Calculated properties

CaMn2NAs (Cmcm) / DFT (PBEsol) (remark: not the ground state) / formation energy: -0.72 eV per atom
RuCo5Ni (R3m) / DFT (PBEsol) / formation energy: 0.10 eV per atom
Ca2PdV2O8 (P21/c, No. 14) / r2SCAN+rVV10 / formation energy: -2.62 eV per atom
ScVC2 (P63/mmc, No. 194) / r2SCAN meta-GGA / formation energy: -0.65 eV per atom
Rb3AgMg4Sb4 (I4mm) / r2SCAN meta-GGA / formation energy: -0.56 eV per atom
ordered Si0.5Ge0.125Sn0.375 (P2, No. 3) / BEEF-vdW / formation energy: 0.16 eV per atom
In4BP5 (I-4m2, No. 119) / r2SCAN meta-GGA / formation energy: -0.13 eV per atom
TiW2CrN4 (P3m1), P3m1 order with 14% unlike pairs / RPA@PBEsol (remark: doubtful: it includes the strain energy of another functional's geometry) / formation energy: -0.62 eV per atom